Computed values

CdIn2Br4 [#55] | r2SCAN+rVV10 shifted to the HSE06 gap | na(589 nm) 2.43 | index of refraction along b at a wavelength of 589 nm 2.34 | nc(589 nm) 2.44
C12H20O2 [#4] | r2SCAN+rVV10 shifted to the HSE06 gap | index of refraction along b at a wavelength of 589 nm 1.64 | n (λ = 589 nm, E at 41° to a) 1.64 | index of refraction at 589 nm for light polarized 32° from the c-axis 1.69
Sr2HoPaBi4 [#10] | r2SCAN+rVV10 shifted to the HSE06 gap | refractive index at 589 nm nearly parallel to a* 3.22 | index of refraction along b at a wavelength of 589 nm 3.88 | index of refraction at 589 nm for light polarized 4° from the c-axis 3.46
C16H13FN2O6 [P21] | r2SCAN+rVV10 shifted to the HSE06 gap | index of refraction at 589 nm for light polarized 42° from the c-axis 1.64 | index of refraction along b at a wavelength of 589 nm 1.78 | n (λ = 589 nm, E at 29° to a) 1.86
CaWF5 [#15] | r2SCAN+U shifted to the HSE06 gap | index of refraction along b at a wavelength of 589 nm 1.53 | index of refraction at 589 nm for light polarized 4° from the c-axis 1.53 | refractive index at 589 nm nearly parallel to a* 1.54
α-hafnium oxide phosphate | r2SCAN shifted to the HSE06 gap | n (λ = 589 nm, E at 58° to a) 1.75 | index of refraction along b at a wavelength of 589 nm 1.76 | index of refraction at 589 nm for light polarized 16° from the c-axis 1.76
FrP2IO8 [#12] | r2SCAN shifted to the HSE06 gap with spin–orbit coupling | n (λ = 589 nm, E at 32° to a) 1.90 | index of refraction along b at a wavelength of 589 nm 2.00 | index of refraction at 589 nm for light polarized 25° from the c-axis 2.02
NaAuUSe3 [#63] | r2SCAN+rVV10 shifted to the HSE06 gap | na(589 nm) 3.22 | index of refraction along b at a wavelength of 589 nm 2.74 | nc(589 nm) 3.13
Ti2V(PO4)3 [#167] | r2SCAN+U shifted to the HSE06 gap | refractive index perpendicular to the c axis at 589 nm 1.90 | nc(589 nm) 1.68
Rb4Ga2S5 [#2] | r2SCAN+rVV10 shifted to the HSE06 gap | n (λ = 589 nm, E at 16° to a) 1.99 | refractive index at 589 nm in a direction 27° from the b axis 2.02 | index of refraction at 589 nm for light polarized 32° from the c-axis 2.07
K2Cu2GeS4 [P2/c] | r2SCAN shifted to the HSE06 gap | n(589 nm) for E ⊥ bc 2.29 | index of refraction along b at a wavelength of 589 nm 2.41 | nc(589 nm) 2.51
Tl4WF7 [C2/m] | r2SCAN+U shifted to the HSE06 gap | index of refraction at 589 nm for light polarized 5° from the c-axis 2.00 | index of refraction along b at a wavelength of 589 nm 2.05 | refractive index at 589 nm nearly parallel to a* 2.13
BaAu2GeS4 [#20] | r2SCAN shifted to the HSE06 gap | na(589 nm) 2.85 | index of refraction along b at a wavelength of 589 nm 2.64 | nc(589 nm) 2.92
RbCoInCl6 [#5] | r2SCAN+U+rVV10 shifted to the HSE06 gap | nc(589 nm) 1.71 | na(589 nm) 1.73 | index of refraction along b at a wavelength of 589 nm 1.74
CsLaPdO3 [#12] | r2SCAN shifted to the HSE06 gap | nc(589 nm) 2.06 | n(589 nm) for E ⊥ bc 2.32 | index of refraction along b at a wavelength of 589 nm 2.41
KTl(HF2)2 [#97] | r2SCAN shifted to the HSE06 gap | refractive index perpendicular to the c axis at 589 nm 1.60 | nc(589 nm) 1.59
Na8P2S [#12] | r2SCAN shifted to the HSE06 gap | index of refraction along b at a wavelength of 589 nm 2.52 | index of refraction at 589 nm for light polarized 5° from the c-axis 2.71 | refractive index at 589 nm nearly parallel to a* 2.83
CaCrO4·H2O [Pbca] | r2SCAN shifted to the HSE06 gap | na(589 nm) 2.00 | index of refraction along b at a wavelength of 589 nm 1.97 | nc(589 nm) 2.04
calcium indium sulfide [#66] | r2SCAN shifted to the HSE06 gap | na(589 nm) 2.66 | index of refraction along b at a wavelength of 589 nm 2.43 | nc(589 nm) 2.42
C4H10CdCl4F6N2 [#15] | r2SCAN+rVV10 shifted to the HSE06 gap | n(589 nm) for E ⊥ bc 1.61 | nc(589 nm) 1.63 | index of refraction along b at a wavelength of 589 nm 1.64
Li4(OH)3I [P21/m] | r2SCAN shifted to the HSE06 gap | index of refraction along b at a wavelength of 589 nm 1.62 | n (λ = 589 nm, E at 7° to a) 1.63 | refractive index approximately perpendicular to (001) at a wavelength of 589 nm 1.64
Ba8Mn8O23 [#38] | r2SCAN+U shifted to the HSE06 gap | na(589 nm) 2.46 | index of refraction along b at a wavelength of 589 nm 2.24 | nc(589 nm) 2.30
NdGdH2Cl4 [#187] | r2SCAN+rVV10 shifted to the HSE06 gap | refractive index perpendicular to the c axis at 589 nm 1.99 | nc(589 nm) 1.85
C21H18Si [P-1] | r2SCAN+rVV10 shifted to the HSE06 gap | refractive index at 589 nm in a direction 36° from the b axis 1.73 | n (λ = 589 nm, E at 32° to a) 1.83 | index of refraction at 589 nm for light polarized 37° from the c-axis 1.95
aluminum phosphite [#176] | r2SCAN shifted to the HSE06 gap | refractive index perpendicular to the c axis at 589 nm 1.58 | nc(589 nm) 1.60
SrAgScSe2S [Cmcm] | r2SCAN shifted to the HSE06 gap | na(589 nm) 3.01 | index of refraction along b at a wavelength of 589 nm 2.84 | nc(589 nm) 2.88
Ba2BiPaS6 [#12] | r2SCAN shifted to the HSE06 gap with spin–orbit coupling | index of refraction along b at a wavelength of 589 nm 3.05 | n (λ = 589 nm, E at 20° to a) 3.07 | index of refraction at 589 nm for light polarized 16° from the c-axis 3.08
Ca2YVO6 [#14] | r2SCAN shifted to the HSE06 gap | refractive index at 589 nm nearly parallel to a* 2.36 | index of refraction at 589 nm for light polarized 7° from the c-axis 2.39 | index of refraction along b at a wavelength of 589 nm 2.40
W4Fe5Ge [#123] | DFT (PBEsol) (remark: doubtful: two programs disagree under PBEsol) | 589 nm refractive index 3.815 | optical extinction coefficient at a wavelength of 589 nm 3.720 | optical extinction coefficient at a wavelength of 193 nm 2.852
Zr(NH2)2F2 [#12] | r2SCAN+rVV10 shifted to the HSE06 gap | index of refraction at 589 nm for light polarized 43° from the c-axis 1.66 | n (λ = 589 nm, E at 23° to a) 1.69 | index of refraction along b at a wavelength of 589 nm 1.87
K5PuO6 [#12] | r2SCAN shifted to the HSE06 gap | n (λ = 589 nm, E at 16° to a) 1.92 | index of refraction along b at a wavelength of 589 nm 1.93 | index of refraction at 589 nm for light polarized 37° from the c-axis 1.95
SrLaAgSe2S [#63] | r2SCAN+rVV10 shifted to the HSE06 gap | na(589 nm) 2.76 | index of refraction along b at a wavelength of 589 nm 2.74 | nc(589 nm) 2.70